KLiTiI₆ (potassium lithium titanium iodide) (space group P312) was studied in r²SCAN+rVV10, where its mean Bader charge (K) equals 0.83 e, its mean Bader charge (Li) equals 0.90 e, its mean Bader charge (Ti) equals 1.75 e and its mean Bader charge (I) equals -0.58 e.